Simulation summary

Formula; Symmetry; Case; Theory; Remark; Defect formation energy with EF halfway between the VBM and CBM [eV]
BaCuScS3; Cmcm; Sc-site vacancy (VSc), in the growth that favours it most; r²SCAN with HSE06 band edges; -; 1.12
LiSi2N3; Cmc2_1; Fe incorporated on the Li sublattice (FeLi), in the growth that favours it most; r²SCAN with HSE06 band edges; -; 1.76
Sr5Ti2N6; C2/c; Ti vacancy, in the growth that favours it most; r²SCAN with HSE06 band edges; further charges may be stable; 2.80
Cu2CdGeTe2S2; C2; Sb on Ge's site, in the growth that favours it most; r²SCAN with HSE06 band edges; -; 1.18
C18H15CrNO3; P-1; Cr-site vacancy (VCr), in equilibrium with the phases into which the crystal would decompose; r²SCAN+rVV10 with HSE06 band edges; -; 1.44
ZnBeSi2N4; I-4; Be-on-Zn antisite defect (BeZn), in the growth that favours it most; r²SCAN with HSE06 band edges; "further charges may be stable; Its formation energy is below zero at every Fermi level, so either the crystal takes up this defect in bulk, or a competing phase that would limit it isn't listed"; -0.12
arsenopyrite-type RuSbS; -; N incorporated on the S sublattice (NS), in the growth that favours it most; r²SCAN with HSE06 band edges; -; 2.91
CaGa2Se4; Fddd; Si incorporated on the Ga sublattice (SiGa), site 32h at 0.12 0.26 0.75, in the growth that favours it most; r²SCAN with HSE06 band edges; further charges may be stable; 0.38
WMoTe2Se2; P-6m2; Te-site vacancy (VTe), in the growth that favours it most; r²SCAN+rVV10 with HSE06 band edges; further charges may be stable; 1.88
huntite-type HoAl3(BO3)4; -; Mg incorporated on the Al sublattice (MgAl), in the growth that favours it most; r²SCAN with HSE06 band edges; further charges may be stable; -0.36
β-InSe; -; H in an interstitial position (H_i), in the growth that favours it most; r²SCAN+rVV10 with HSE06 band edges; -; 1.70
Sr9Cu2Zn4O14; C2/m; Zn-site vacancy (VZn), site 4i at 0.39 0 0.8, in the growth that favours it most; r²SCAN with HSE06 band edges; further charges may be stable; 2.29